formula & method & remark & result \\
\hline
monoclinic HgCdO2(010) covered by rhombohedral MgTiO3(10-14) & r2SCAN+rVV10 & - & work of separation 1.00 J m⁻²; minimum atom–atom distance between film and substrate 2.06 Å; interfacial dipole energy 1.45 eV \\
Fm-3m NiSi2(110) on Pm-3m LuMg(110) & r2SCAN+rVV10 & - & work of separation 3.35 J m⁻²; minimum atom–atom distance between film and substrate 2.67 Å; contact potential 0.760 eV \\
P-3m1 MgCl2(0001) on P21 Te2O5(100), fit 3 & r2SCAN+rVV10 & - & work of separation 0.142 J m⁻²; minimum atom–atom distance between film and substrate 2.95 Å; interfacial dipole energy -0.0105 eV \\
cubic Dy2O3(110) covered by monoclinic LaTaO4(001) & r2SCAN+rVV10 & - & work of separation 2.31 J m⁻²; minimum atom–atom distance between film and substrate 2.06 Å; interfacial dipole energy 1.46 eV \\
X1-La2SiO5(010) covered by cubic ScN(100) & r2SCAN+rVV10 & - & work of separation 0.875 J m⁻²; minimum atom–atom distance between film and substrate 2.09 Å; interfacial dipole energy 0.291 eV \\
3R-stacked bilayer MoS2 & r2SCAN+rVV10 & this method failed a lab check: work of separation & work of separation 0.342 J m⁻² \\
α-B6O(0001) covered by cubic K2Se(111) & r2SCAN+rVV10 & - & work of separation 0.753 J m⁻²; minimum atom–atom distance between film and substrate 2.14 Å; interfacial dipole energy -4.24 eV \\
cubic GaAs(110) covered by cubic SrF2(110) & r2SCAN+rVV10 & - & work of separation 0.652 J m⁻²; minimum atom–atom distance between film and substrate 2.03 Å; interfacial dipole energy -2.79 eV \\